First-principles data

Q: What does r2SCAN give for tetragonal Sr4 Tl1 Zn1 (space group P4/mmm, no. 123)?
A: The density of states within about 0.2 eV of the Fermi level is 0.766 states/eV per atom.